We ran r2SCAN+rVV10 on MgCaBr₄ [C2/m, No. 12] and found that its in-plane effective electron mass m*e,∥ is 0.35 m₀, its electron density-of-states effective mass is 0.40 m₀, its Nc at 300 K is 6.4e+18 cm⁻³, its energy separation between the two lowest conduction bands is 0.53 eV, its hole effective mass is 1.3 m₀ and its in-plane hole effective mass m*h,∥ is 3.4 m₀.